Simulation summary

1. Ti6C3O2 in #12: DFT (r2SCAN) volume of the conventional unit cell 237.2 Å³, number of atoms in the cell 22
2. Ta5Nb5Mn2 in #47: DFT (r2SCAN) unit cell volume (12 atoms) 201.3 Å³
3. Li2ZrTeO6 in #148: DFT (r2SCAN) unit cell volume (hexagonal axes) 324.9 Å³, number of formula units Z 3
4. Zr3B4C in #166: DFT (r2SCAN) cell volume V (hexagonal axes) 264.0 Å³, number of atoms in the cell 24
5. rutile germanium dioxide in #136: PET-OMat-S+D3(BJ) (machine-learned potential) cell volume 57.55 Å³, number of formula units Z 2, volume per atom 9.591 Å³
6. trigonal Se in P3221: DFT (r2SCAN) (remark: doubtful: it relaxed to a cell whose proportions differ from the given one's by over 8%) cell volume (3 atoms) 85.89 Å³, volume per atom 28.63 Å³
7. KB6 in Pm-3m: hybrid DFT (HSE06) cell volume (Z = 1) 74.34 Å³
8. D023 zirconium trialuminide in #139: DFT (PBE) conventional cell volume 279.4 Å³, number of formula units Z 4
9. Ni2PtSi in #140: DFT (r2SCAN) volume of the unit cell 191.2 Å³, number of atoms in the cell 16, volume per atom 11.95 Å³
10. WReSe2Te2 in #156: PBE+D3(BJ) conventional cell volume 129.1 Å³, number of atoms in the cell 6
11. tetragonal molybdenum disilicide: DFT (PBE) volume of the unit cell 81.37 Å³, number of atoms in the cell 6
12. Sn3Pb2Si in #156: MACE-MPA-0 (machine-learned potential) unit-cell volume (6 atoms) 209.8 Å³, volume per atom 34.97 Å³